Task: estimate the DFT (r2SCAN) result for Cd₂SSe (space group #5).
Answer: E − E(I212121 ordering) 0.593 meV/atom